r2SCAN gives ScPtGe [P-62m, No. 189] a scandium 3d density of states at the Fermi energy per eV per scandium atom of 0.35, a platinum 5d density of states at the Fermi energy per eV per platinum atom of 0.14, a germanium 4s density of states at the Fermi energy per eV per germanium atom of 0.025 and a germanium 4p density of states at the Fermi energy per eV per germanium atom of 0.15.
r2SCAN+U predicts that Ba2CeSbO6 [C2/m, No. 12] has a Ce magnetic moment of 0.93 μB.
Boltzmann equation in r2SCAN+rVV10 gives Cs2NpO4 [I4/mmm, No. 139] a coherence fraction κ_C/(κ_P + κ_C) at 300 K from r2SCAN BTE calculations of 3.42 % and a mean relative phonon linewidth at 300 K (BTE, r2SCAN) of 2.23 %.
r2SCAN gives BaCaCuSi3 [Fmmm, No. 69] an unscreened plasma frequency of 1.71 eV, a v_F,rms of 4.18 ×10⁵ m/s, a ρ·λ of 73.1 ×10⁻¹⁶ Ω m², a plasma frequency along the direction where it is lowest of 1.35 eV, a largest intraband plasma frequency of 1.94 eV and a ρλ along the most favorable axis of 57.3 ×10⁻¹⁶ Ω m².